{"formula": "HfLiRbS3", "sg": "Cmcm, #63", "case": "aluminum substituting for hafnium (Al_Hf), in the growth limit that most favours this defect", "xc": "r²SCAN with HSE06 band edges", "energy of formation for net charge +1 with the electron chemical potential at the VBM [eV]": 1.45, "energy of formation for net charge 0 with the electron chemical potential at the VBM [eV]": 1.95, "energy of formation for net charge -1 with the electron chemical potential at the VBM [eV]": 2.65}
{"formula": "Ra2SiSb4", "sg": "I-42d, #122", "case": "temperature: 300", "xc": "Boltzmann equation in r²SCAN", "direction-averaged lattice contribution to the thermal conductivity at 300 K from Boltzmann transport theory at the r2SCAN level [W/m-K]": 0.54, "minimum over directions of the lattice thermal conductivity κl at 300 K from r2SCAN Boltzmann transport [W/m-K]": 0.49, "ratio of κL in the most conductive direction to that in the least conductive at 300 K (Boltzmann transport, r²SCAN)": 1.18, "mean relative phonon linewidth at 300 K (BTE, r2SCAN) [%]": 3.20, "off-diagonal share of the lattice thermal conductivity at 300 K from r2SCAN Boltzmann transport [%]": 18.65}
{"formula": "NaPO3", "sg": "P-1", "case": "Na vacancy, site 2i at 0.06 0.25 0.28", "xc": "r²SCAN with HSE06 band edges", "remark": "further charges may be stable", "E_ZPL (electron capture, initial charge 0) [eV]": 4.96, "lattice reorganization energy λ (e⁻ capture, initial q = 0) [eV]": 1.56, "avg. phonon energy (e⁻ capture at q = 0) [meV]": 92, "lower bound on the electron–phonon coupling strength (Huang–Rhys S) for electron capture at defect charge 0": 17.0, "classical activation energy for non-radiative electron capture by a centre of charge 0 [eV]": 1.86, "PL band maximum ħω_max for radiative capture of a CBM electron in charge state 0 [eV]": 3.41}
{"formula": "Sn2La4P", "sg": "C2/m, #12", "xc": "r2SCAN", "fractional change in magnetic moment per fractional change in volume": 1.70, "modulus of hydrostatic compression [GPa]": 48.1}
{"formula": "PtVSr2O6", "sg": "Fm-3m, #225", "xc": "PET-OMAD-S (machine-learned potential)", "longitudinal wave velocity of the polycrystalline aggregate [km/s]": 5.875, "polycrystalline shear wave velocity [km/s]": 2.868, "elastic Debye temperature θD [K]": 420.9}
{"formula": "La4O4S3", "sg": "Amm2, #38", "xc": "r²SCAN shifted to the HSE06 gap", "long-wavelength refractive index": 2.27, "high-frequency relative permittivity": 5.14, "589 nm refractive index": 2.37, "birefringence in the long-wavelength limit": 0.340, "double refraction for 589 nm light": 0.447, "Abbe number": 16}
{"formula": "Mo3WS8", "sg": "P-6m2, #187", "xc": "r²SCAN+rVV10 and r²SCAN", "remark": "signs depend on the cell's orientation", "piezoelectric stress coefficient e22 [C/m2]": 0.04}
{"formula": "VFeNi2", "sg": "P4/mmm", "xc": "r2SCAN", "nearest-neighbour spacing d(Ni–Ni) [Å]": 2.49, "first-neighbor distance r(V–Fe) [Å]": 2.49}
{"formula": "Ga4NAs3", "sg": "Amm2, #38", "case": "silicon substituting for gallium (Si_Ga) (next to 2 N), site fraction 1/16", "xc": "PBEsol", "density of states within about 0.4 eV of the Fermi energy [states/eV per atom]": 0.117}
{"formula": "Nb2SnS4", "sg": "R-3m, #166", "xc": "r²SCAN+rVV10", "formation energy from the elements [eV/atom]": -1.10}
{"formula": "Cs2PuSe2Cl2", "sg": "I4/mmm", "xc": "r²SCAN+rVV10", "magnetic moment per atom [μB per atom]": 0.57}
{"formula": "MgOHCl", "sg": "P6_3mc, #186", "xc": "r²SCAN+rVV10", "CBM effective mass [m_e]": 0.41}
{"formula": "Bi2GaIn9", "sg": "P4/mmm, #123", "xc": "r2SCAN", "ε1 at 633 nm": -31, "imaginary part of the dielectric function at 633 nm": 21}
{"formula": "CoS2", "sg": "Pa-3", "xc": "optB88-vdW", "unit cell dimension a [Å]": 5.534, "lab value": "a = 5.535 Å"}
{"formula": "LaFe4P12", "sg": "Im-3", "xc": "r2SCAN", "ε1 at 633 nm": 28, "imaginary part of the dielectric function at 633 nm": 7.7}
{"formula": "PbIBr", "sg": "Pnma", "xc": "r²SCAN+rVV10", "frequency of the highest phonon mode [cm^-1]": 145, "frequency of the uppermost LO branch as q → 0 [cm^-1]": 145, "phonon band centre [cm^-1]": 74, "Debye characteristic temperature from the first moment of the phonon spectrum [K]": 142, "widest gap in the phonon density of states [cm^-1]": 0, "ZPVE [meV/atom]": 13.8}